r2SCAN+rVV10 predicts that an iron(100) [Im-3m]/TbMg(100) [Pm-3m] stack has an interfacial work of separation of 2.56 J/m^2, a shortest distance across the interface of 2.51 angstrom and a contact potential difference of 0.938 eV.
r2SCAN+U predicts that monoclinic Co2SrO4 [P2_1/m, No. 11] (at 300 K) has a third- to second-order force ratio F3/F2 in percent at classical thermal displacements of 13, a four-phonon percentage of the total scattering rate of heat-carrying phonons of 3 and a Wigner coherence term as a percentage of total κL of 1.
r2SCAN+rVV10 predicts that amorphous titanium zirconium oxide (Zr/(Ti+Zr) = 0.15) (remark: a learned potential made the glass) has a glass-limit thermal conductivity at 300 K from Cahill's formula of 1.2 W/m·K, a Cahill-Pohl minimum thermal conductivity at high temperature of 1.4 W/m·K, a longitudinal sound velocity of 6.35 km s⁻¹ and a transverse speed of sound of 3.34 km s⁻¹.
DFT (r2SCAN) gives monoclinic HgS2O7 [P2_1/c, No. 14] an average partial charge on mercury by Bader partitioning of 1.37 e, an average partial charge on sulfur by Bader partitioning of 3.99 e and an average partial charge on oxygen by Bader partitioning of -1.34 e.
SevenNet-0+D3(BJ) (machine-learned potential) gives orthorhombic Sb2Se3 (-1% biaxial strain in the (010) plane) a lowest optical phonon frequency at Γ (imaginary shown as negative) of 18.03 cm-1.
r2SCAN+rVV10 predicts that orthorhombic Pb3O3HCl [Pmc2_1, No. 26] has a number of 6s electrons per lead atom in filled states of 1.7, a barycentre of the filled part of the Pb 6s band referenced to the valence band edge Ev of -5.82 eV, a number of 6p electrons per lead atom in filled states of 1.1, a barycentre of the filled part of the Pb 6p band referenced to the valence band edge Ev of -2.67 eV, a number of 2p electrons per oxygen atom in filled states of 4.9 and a barycentre of the filled part of the O 2p band referenced to the valence band edge Ev of -2.73 eV.
DFT (r2SCAN) gives monoclinic CoCuBa2N2 [P2_1/c, No. 14] a theoretical density of 5.68 g/cm^3, an energy relative to competing phases of -8 meV per atom and an energy of cohesion of 4.24 eV/atom.
DFT (r2SCAN) predicts that γ-Y2Si2O7 has an adhesion work on the Ag(001) surface (r2SCAN meta-GGA) of 0.39 J/m^2, a specific interfacial energy in contact with silver (001) using the r2SCAN functional of 1.79 J/m^2 and a wetting ratio Wad/2γ with Ag(001) (r²SCAN) of 0.19.